{"compound": "Cu2CoGaO4", "space_group": "#164", "method": "r2SCAN+U", "mean Bader charge on copper atoms [e]": 0.60, "mean Bader charge on cobalt atoms [e]": 1.50, "mean Bader charge on gallium atoms [e]": 2.00, "mean Bader charge on oxygen atoms [e]": -1.17}
{"compound": "RbFeO6Cl", "space_group": "P312", "method": "HSE06 hybrid DFT", "lowest Γ-point phonon frequency excluding acoustic modes (imaginary reported as negative) [cm^-1]": 69.21}